DFT results

Ba2La3As4 in P-3m1 by DFT-r2SCAN → cell volume 329.7 Å³, number of atoms in the cell 9
SnGeO4 in Pnc2 by rigid-ion Morse (force field) → conventional cell volume 127.5 Å³, number of formula units Z 2
Co4Cu3 in I4/mmm by DFT-PBEsol → volume of the unit cell 151.1 Å³, number of formula units Z 2
double perovskite Ba2ScSbO6 by r2SCAN+rVV10 → unit cell volume 550.4 Å³, number of formula units Z 4
NbO2 in Pbca by MACE-MPA-0 (machine-learned potential) → unit cell volume 271.5 Å³, number of formula units Z 8
Sn2HfGeSb4 in Cm by DFT-r2SCAN → cell volume (16 atoms) 573.5 Å³, volume per atom 35.84 Å³
ZrV5 in Cmmm by DFT-HSE06 (remark: doubtful: it relaxed to a cell whose proportions differ from the given one's by over 8%) → unit cell volume (Z = 2) 176.6 Å³
ScInO in R-3m by DFT-PBEsol → volume of the unit cell (hexagonal axes, Z = 6) 310.8 Å³
MgSn3 in Pm-3m by DFT (LDA) → conventional cell volume 96.53 Å³, number of formula units Z 1, volume per atom 24.13 Å³
ZnZr6N4 in Cmcm by r2SCAN+rVV10 → volume of the unit cell (44 atoms) 623.9 Å³
KV4O8 in C2/m by r2SCAN+U → unit-cell volume (26 atoms) 291.5 Å³, volume per atom 11.21 Å³
ZrCoNiZn in F-43m by DFT-r2SCAN → volume of the conventional unit cell (Z = 4) 217.9 Å³
Y3C2 in P-3m1 by rev-vdW-DF2 → volume of the unit cell 102.6 Å³, number of formula units Z 1, volume per atom 20.52 Å³
Zn3PI3 in R3m by DFT-PBE → volume of the unit cell (hexagonal axes) 658.6 Å³, number of formula units Z 3
VIrPt2 in P4/mmm by DFT-r2SCAN → unit cell volume 57.68 Å³, number of formula units Z 1
CsHgGaSn in Pnma by DFT-r2SCAN → unit cell volume 605.8 Å³, number of atoms in the cell 16, volume per atom 37.86 Å³
ordered SrTe0.75Se0.25 in Pm-3m by DFT-PBEsol → volume of the unit cell 277.7 Å³, number of atoms in the cell 8, volume per atom 34.71 Å³
CoPtGeSi in P2_1 by MACE-MPA-0 (machine-learned potential) → unit cell volume 112.3 Å³, number of atoms in the cell 8
D03-ordered Fe3Al by LAK → unit cell volume (Z = 4) 206.9 Å³
La3Zn3SiGe2 in R32 by HSEsol → unit cell volume (hexagonal axes, 27 atoms) 606.1 Å³
BaCoPtO4 in R3 by r2SCAN+U → unit cell volume (hexagonal axes, Z = 27) 2729 Å³
CoPd2Al3 in P4/mmm by DFT (LDA) → volume of the conventional unit cell 77.23 Å³, number of atoms in the cell 6, volume per atom 12.87 Å³
Fr3TcO4 in Pmn21 by r2SCAN+rVV10 → cell volume V 439.0 Å³, number of atoms in the cell 16
Ca2ZrTiO6 in R3m by DFT-PBEsol → volume of the unit cell (hexagonal axes) 381.1 Å³, number of formula units Z 3, volume per atom 12.70 Å³